Calculated properties

Crystal & Symmetry & Functional & Result \\
\hline
Cu4Se3S & Pmn21 & r2SCAN & unit cell volume (16 atoms) 309.3 Å³ \\
intermetallic Ba3NiPd5 & #8 & r2SCAN & conventional cell volume 1507 Å³; number of formula units Z 8; volume per atom 20.93 Å³ \\